First-principles data

[LDA] FeNi [R3̄m, No. 166] (remark: doubtful: it includes the strain energy of another functional's geometry): total energy with respect to the CsCl structure type = -115.3 meV/atom